Calculated properties

According to LDA, cesium hexachloroselenate(IV) (Fm-3m, cubic) has an effective mass of electrons of 0.59 m₀.